Compound	Symmetry	Method	Remark	Result
Na2CuAs	Cmcm, #63	r2SCAN+D3(BJ)	-	conventional cell volume (16 atoms) 319.9 Å³
Al3PAs2	Imm2, #44	SevenNet-l3i5 (machine-learned potential)	-	conventional cell volume (12 atoms) 269.5 Å³; volume per atom 22.46 Å³
Mn2PdNi6	C2/m	SevenNet-0 (machine-learned potential)	-	conventional cell volume (18 atoms) 212.2 Å³
Nd2Fe4Rh13	R3m, #160	r2SCAN	-	conventional cell volume (hexagonal axes, Z = 3) 882.9 Å³
Cs3Cr3Hg4Sb5	Amm2, #38	r2SCAN	-	conventional cell volume (Z = 2) 1016 Å³; volume per atom 33.85 Å³
Fe2Ir5Ni2	C2/m, #12	r2SCAN	not the ground state	conventional cell volume (18 atoms) 236.8 Å³; volume per atom 13.16 Å³
BaZn2Pb3S6	C2/m, #12	PBEsol	-	conventional cell volume 556.7 Å³; number of formula units Z 2
neodymium disilicate	C2/m, #12	r2SCAN	-	conventional cell volume 311.3 Å³; number of atoms in the cell 22; volume per atom 14.15 Å³
WMnZn	Ama2	RPBE	-	conventional cell volume 325.3 Å³; number of atoms in the cell 24
strontia	P63/mmc, #194	optB88-vdW	-	conventional cell volume 68.33 Å³; number of formula units Z 2
wurtzite indium(III) phosphide	-	PBEsol	-	conventional cell volume 101.3 Å³; number of atoms in the cell 4; volume per atom 25.32 Å³
Lu6Bi9MgTe24	R3m, #160	r2SCAN+rVV10	-	conventional cell volume (hexagonal axes, Z = 3) 4076 Å³